r2SCAN meta-GGA run on tetragonal Li2RaGeS4 [I-42m, no. 121] finished: volume of the conventional unit cell = 377.4 Å³, number of atoms in the cell = 16
r2SCAN+U run on cubic Y3TiO6 [Ia-3, no. 206] finished: conventional cell volume = 1113 Å³, number of formula units Z = 8, volume per atom = 13.91 Å³
BLYP+D3 run on CdS [P63mc] finished: unit cell volume = 404.3 Å³, number of atoms in the cell = 16
HSE06 hybrid DFT run on tetragonal thallium tungstate [I-42m, no. 121] finished: conventional cell volume = 391.4 Å³, number of atoms in the cell = 14, volume per atom = 27.96 Å³